Computed values

lithium yttrium iodide (LiYI4) [P2/m]; LDA; calculated minimum direct energy gap 1.787 eV
Zr3B4C [R-3m]; r²SCAN; volume 11.0 Å³/atom